{"compound": "YPt₃/ZnO(0001) contact", "method": "r²SCAN", "specific interfacial energy [J/m^2]": -0.54}
{"compound": "CaAg₂Se₂", "space_group": "No. 164", "system": "at the lattice parameters of SrAg₂Se₂", "method": "HSE06", "calculated energy gap [eV]": 1.40}
{"compound": "ordered K₀.₅Na₂.₅As", "space_group": "No. 71", "method": "r²SCAN0", "mean atomic volume [Å³/atom]": 30.6}
{"compound": "Ni3Cu", "space_group": "Pmm2", "method": "r²SCAN", "second-order elastic constant C11 [GPa]": 340, "second-order elastic constant C12 [GPa]": 115, "second-order elastic constant C13 [GPa]": 160, "second-order elastic constant C22 [GPa]": 367, "second-order elastic constant C23 [GPa]": 119, "second-order elastic constant C33 [GPa]": 317}
{"compound": "PtS₂(0001)/CaSe(100)", "method": "r²SCAN+rVV10", "work of separation (WoS) [J/m^2]": 0.353, "shortest interatomic distance across the interface [Å]": 3.36, "interface dipole barrier [eV]": 0.449}
{"compound": "PtRuO4", "space_group": "I41md", "method": "r²SCAN", "Ru spin moment magnitude (with SOC) [μB]": 0.90}
{"compound": "ordered K₀.₂₅Rb₀.₇₅LiTe", "space_group": "No. 2", "method": "GGA-PBEsol", "remark": "doubtful", "hole effective mass (harmonic mean over directions) [mₑ]": 0.759}
{"compound": "InSiO₃", "space_group": "No. 162", "system": "vacancy on the O sublattice, in the growth regime where the defect forms most readily", "method": "r²SCAN with HSE06 band edges", "formation energy in the +2 charge state with the Fermi level at the valence band maximum [eV]": -2.69, "formation energy in the +1 charge state with the Fermi level at the valence band maximum [eV]": -0.36, "formation energy in the 0 charge state with the Fermi level at the valence band maximum [eV]": 2.03, "formation energy in the -2 charge state with the Fermi level at the valence band maximum [eV]": 11.16}
{"compound": "Ho₃(SeO₃)₄F", "space_group": "No. 186", "method": "r²SCAN", "remark": "4f levels left out", "calculated E_g^dir [eV]": 4.33}
{"compound": "Sc₃RuAu₂", "space_group": "No. 123", "method": "r²SCAN", "mean Bader effective charge Q_B of Sc [e]": 1.59, "mean Bader effective charge Q_B of Ru [e]": -1.71, "mean Bader effective charge Q_B of Au [e]": -1.53}
{"compound": "Y2Zn3Al", "space_group": "Imm2", "method": "r²SCAN", "450 nm reflectance [%]": 32, "550 nm reflectance [%]": 46, "633 nm reflectance [%]": 62, "650 nm reflectance [%]": 64}
{"compound": "SrCaSe4", "space_group": "P4/nbm", "system": "on the lattice of SrCaTe4", "method": "GGA-PBEsol", "median optical transition energy [eV]": 4.270}
{"compound": "TeSO4", "space_group": "Cc", "system": "(11-1) surface", "method": "r²SCAN", "remark": "may be polar", "E_surf [J/m^2]": 0.54}
{"compound": "Na₂ThNpN₄", "space_group": "No. 10", "method": "r²SCAN", "net spin moment [μB per atom]": 0.00}
{"compound": "AlGeP", "space_group": "P3m1", "system": "P vacancy, site 1c at 2/3 1/3 0.41, in the growth that favours it most", "method": "r²SCAN with HSE06 band edges", "formation energy in the +1 charge state with the Fermi level at the valence band maximum [eV]": 1.95, "formation energy in the 0 charge state with the Fermi level at the valence band maximum [eV]": 2.47, "formation energy in the -1 charge state with the Fermi level at the valence band maximum [eV]": 3.17}
{"compound": "ordered W₀.₅Mo₀.₅S₀.₂₅Te₁.₇₅", "space_group": "No. 156", "method": "r²SCAN+rVV10", "enthalpy of formation [eV atom⁻¹]": -0.27}